ensemble Monte Carlo (on r2SCAN's valleys corrected by HSE06) gives Cs2SiSe4 (space group #12) (remark: with couplings borrowed from higher states) a peak electron drift velocity of 0.21 10⁷ cm/s, a field strength at which the electron drift velocity rises to 90% of its maximum of 1400 kV/cm, a MC-simulated electron mobility μ_n along the applied field of 4 cm²/(V s), an average electron energy at 20 kV/cm of 0.057 eV, an average electron velocity over the first 50 nm at 20 kV/cm of 0.01 10⁷ cm/s and an electron drift velocity at 20 kV/cm of 0.0066 10⁷ cm/s.
ensemble Monte Carlo (on r2SCAN's valleys corrected by HSE06, with an input set by hand) gives sulvanite copper tantalum sulfide (bands: hse06, direction: fastest, kelvin: 300, field: 100, length: 50, deformation: 0.5) (remark: with an input chosen by hand) a peak electron drift velocity of 0.50 10⁷ cm/s, a field strength at which the electron drift velocity rises to 90% of its maximum of 80 kV/cm, an electron drift velocity at 100 kV/cm of 0.48 10⁷ cm/s, an average electron energy at 100 kV/cm of 0.102 eV, an average electron velocity over the first 50 nm at 100 kV/cm of 0.483 10⁷ cm/s and a MC-simulated electron mobility μ_n along the applied field of 120 cm²/(V s).
ensemble Monte Carlo (on r2SCAN's valleys corrected by HSE06) gives MgGeSe3 (space group #6) (bands: hse06, direction: fastest, kelvin: 300, field: 100, length: 50) (remark: with couplings borrowed from higher states) a peak electron drift velocity of 1.14 10⁷ cm/s, a field strength at which the electron drift velocity rises to 90% of its maximum of 63 kV/cm, an electron drift velocity reduction from E_peak to 2E_peak of 14 %, an electron drift velocity at 100 kV/cm of 1.14 10⁷ cm/s, an average electron energy at 100 kV/cm of 0.175 eV and an average electron velocity over the first 50 nm at 100 kV/cm of 1.28 10⁷ cm/s.